Simulation summary

[r2SCAN+rVV10] osmium ditelluride (space group Pa-3): volume of the unit cell (12 atoms) = 264.5 Å³
[r2SCAN+D3] Heusler Co2MnGe: volume of the unit cell (16 atoms) = 181.3 Å³
[TM] IrPd (space group P-6m2): volume of the unit cell = 28.72 Å³, number of atoms in the cell = 2
[rigid-ion Morse (force field)] silicon(IV) oxide (space group P6222): volume of the unit cell = 124.6 Å³, number of atoms in the cell = 9
[SevenNet-0 (machine-learned potential)] Ge2SnTiO6 (space group P4/mmm): volume of the unit cell = 125.3 Å³, number of atoms in the cell = 10, volume per atom = 12.53 Å³
[r2SCAN meta-GGA] CsLiNiF6 (space group P312): volume of the unit cell (9 atoms) = 145.6 Å³
[MACE-MPA-0 (machine-learned potential)] HfSiO4 (space group P2): volume of the unit cell = 336.6 Å³, number of formula units Z = 3
[r2SCAN meta-GGA] K2SCl6 (space group C2/m): volume of the unit cell (18 atoms) = 463.6 Å³
[PET-OMat-S (machine-learned potential)] Ti2MnCo (space group P4/mmm): volume of the unit cell = 52.37 Å³, number of formula units Z = 1
[r2SCAN meta-GGA] Cs2NaAlF6 (space group Fm-3m): volume of the unit cell = 635.6 Å³, number of formula units Z = 4, volume per atom = 15.89 Å³
[r2SCAN meta-GGA] HfMo2C2N (space group P3m1): volume of the unit cell = 67.09 Å³, number of formula units Z = 1
[rev-vdW-DF2] SnGeS2 (space group Pmn21): volume of the unit cell = 181.8 Å³, number of formula units Z = 2